DFT results

vdW-DF2 gives TiRhCuSn (space group F-43m) a cell volume V (16 atoms) of 271.5 Å³ and a volume per atom of 16.97 Å³.
LAK predicts that rock-salt sodium hydride has a cell volume V of 106.6 Å³ and a number of atoms in the cell of 8.
GAM gives CuHg2GaTe2S2 (space group P1) a cell volume V of 231.1 Å³ and a number of atoms in the cell of 8.
r2SCAN gives SrIn3Ga2 intermetallic (space group Immm) a cell volume V (24 atoms) of 608.9 Å³ and a volume per atom of 25.37 Å³.
r2SCAN gives calcium copper silicide (CaCu3Si2) (space group C2/m) a cell volume V of 376.3 Å³ and a number of atoms in the cell of 24.
r2SCAN gives ZrSn2 intermetallic (space group Cmcm) a cell volume V (Z = 4) of 277.4 Å³ and a volume per atom of 23.11 Å³.
SevenNet-0 (machine-learned potential) predicts that Y2VFeO2Se4 (space group C2/m) has a cell volume V of 348.7 Å³ and a number of atoms in the cell of 20.
r2SCAN gives Nb4Sn3 intermetallic (space group I4/mmm) a cell volume V of 274.5 Å³ and a number of atoms in the cell of 14.